First-principles data

r²SCAN run on ZnBe3Se4 in P-43m, at 600 K finished: frequency below which heat is carried in 100 nm grains (50%) = 86 cm-1, frequency below which heat is carried in 100 nm grains (90%) = 173 cm-1
r2SCAN+U run on elpasolite Rb2NaCrF6, at 300 K finished: frequency below which heat is carried in 100 nm grains (50%) = 56 cm-1, frequency below which heat is carried in 100 nm grains (90%) = 211 cm-1
r2SCAN+U run on MnGe2O6 in P42/mnm, at 300 K finished: frequency below which heat is carried in 100 nm grains (50%) = 161 cm-1, frequency below which heat is carried in 100 nm grains (90%) = 319 cm-1
r2SCAN+rVV10 run on BaSrMgSbAs in Cmc21, at 300 K finished: frequency below which heat is carried in 100 nm grains (50%) = 51 cm-1, frequency below which heat is carried in 100 nm grains (90%) = 105 cm-1
r²SCAN run on Er2Cu(SO4)2(TeO3)2 in P-1, at 600 K finished: frequency below which heat is carried in 100 nm grains (50%) = 50 cm-1, frequency below which heat is carried in 100 nm grains (90%) = 439 cm-1
r²SCAN run on YMgGaS4 in Imma, at 600 K finished: frequency below which heat is carried in 100 nm grains (50%) = 60 cm-1, frequency below which heat is carried in 100 nm grains (90%) = 159 cm-1
r²SCAN run on CaZn2TeO6 in R3, at 300 K finished: frequency below which heat is carried in 100 nm grains (50%) = 65 cm-1, frequency below which heat is carried in 100 nm grains (90%) = 264 cm-1
r²SCAN run on TlCoPaS3 in Cmcm, at 300 K finished: frequency below which heat is carried in 100 nm grains (50%) = 71 cm-1, frequency below which heat is carried in 100 nm grains (90%) = 136 cm-1
r²SCAN run on KVO2(SO4) in P212121, at 300 K finished: frequency below which heat is carried in 100 nm grains (50%) = 66 cm-1, frequency below which heat is carried in 100 nm grains (90%) = 724 cm-1
r²SCAN run on Sr4Ti5Si4O22 in C2/m, at 600 K finished: frequency below which heat is carried in 100 nm grains (50%) = 77 cm-1, frequency below which heat is carried in 100 nm grains (90%) = 404 cm-1
r2SCAN+U run on MoF3 in R-3c, at 600 K finished: frequency below which heat is carried in 100 nm grains (50%) = 70 cm-1, frequency below which heat is carried in 100 nm grains (90%) = 280 cm-1
r2SCAN+U run on AgCr(PO4)2 in P-1, at 600 K finished: frequency below which heat is carried in 100 nm grains (50%) = 87 cm-1, frequency below which heat is carried in 100 nm grains (90%) = 309 cm-1